Calculations on C4Cl4S3 (space group #2) (-1.5% (001) biaxial strain) with HSE06+D3 yield a longest Cl–neighbour distance in the first coordination sphere of 2.033 Å and a lattice strain Δd/d_0 of the (001) planes of 0.749 %.